According to r2SCAN+rVV10, KTlCaCl6 in P-31c, No. 163 has a unit cell volume (18 atoms) of 541.6 Å³.
At the DFT-LDA level, RbOH in P21/m shows a unit cell volume of 91.28 Å³, a number of formula units Z of 2 and a volume per atom of 15.21 Å³.
At the r2SCAN meta-GGA level, Rh2VGa in Fm-3m, No. 225 shows a unit cell volume (Z = 4) of 219.5 Å³ and a volume per atom of 13.72 Å³.
At the r2SCAN meta-GGA level, Nd3ScO6 in R-3 shows a unit cell volume (hexagonal axes) of 943.2 Å³ and a number of atoms in the cell of 60.
According to HSE06 hybrid DFT, Ag2HgSiSe4 in I-42m, No. 121 has a unit cell volume (Z = 2) of 416.5 Å³ and a volume per atom of 26.03 Å³.
At the r2SCAN meta-GGA level, Ca2Co2Rh3B4 in Fmmm, No. 69 shows a unit cell volume of 554.8 Å³, a number of atoms in the cell of 44 and a volume per atom of 12.61 Å³.
At the PET-OMat-S (machine-learned potential) level, Pb2GeHgTe4 in Cmmm, No. 65 shows a unit cell volume of 515.0 Å³ and a number of atoms in the cell of 16.
According to r2SCAN meta-GGA, HfMnAl in Imma, No. 74 has a unit cell volume (12 atoms) of 199.8 Å³.
According to DFT-LDA, AgCu3 in Pmmm has a unit cell volume of 49.22 Å³ and a number of atoms in the cell of 4.
At the MACE-MPA-0 (machine-learned potential) level, In3AlAs4 in Pmm2 shows a unit cell volume of 223.6 Å³ and a number of atoms in the cell of 8.
At the DFT (PBEsol) level, Cu3CdTi4O12 in Im-3 shows a unit cell volume (40 atoms) of 399.2 Å³.
According to rigid-ion Morse (force field), Zn4Si3GeO12 in P-1, No. 2 has a unit cell volume (20 atoms) of 174.8 Å³.
At the r2SCAN meta-GGA level, NbVO5 in Pmn2_1, No. 31 shows a unit cell volume (14 atoms) of 183.5 Å³ and a volume per atom of 13.11 Å³.
At the MACE-MPA-0 (machine-learned potential) level, Ti4IrNiAl6 in Imm2, No. 44 shows a unit cell volume of 361.5 Å³ and a number of formula units Z of 2.
According to HSE06+D3, Ho2CF2 in P-3m1 has a unit cell volume (5 atoms) of 69.85 Å³ and a volume per atom of 13.97 Å³.
At the DFT (PBEsol) level, AgNb2B6 in P6/mmm, No. 191 shows a unit cell volume of 84.63 Å³ and a number of formula units Z of 1.